Crystal, Symmetry, Method, Result
AgSe3Sn2, No. 15, MACE-MPA-0 (machine-learned potential), conventional cell volume (Z = 4) 597.3 Å³
AuIr3, No. 166, SevenNet-0 (machine-learned potential), "conventional cell volume (hexagonal axes, Z = 3) 184.8 Å³; volume per atom 15.40 Å³"
Y2FeCo3B4, C222, PET-OMAD-S (machine-learned potential), conventional cell volume 230.3 Å³; number of atoms in the cell 20
body-centered cubic Ir, -, GGA-PBE, conventional cell volume 30.19 Å³; number of atoms in the cell 2
GeO8Si2Sn, No. 5, GGA-PBE, conventional cell volume 388.0 Å³; number of formula units Z 2; volume per atom 16.17 Å³
In2Pd3S2, No. 166, PET-OMAD-S (machine-learned potential), conventional cell volume (hexagonal axes) 385.7 Å³; number of atoms in the cell 21
Au2Se2Sr, No. 141, r²SCAN, conventional cell volume (Z = 4) 539.6 Å³; volume per atom 26.98 Å³
Br6Cu2K2Na, No. 12, r²SCAN+U+rVV10, conventional cell volume 662.6 Å³; number of formula units Z 2; volume per atom 30.12 Å³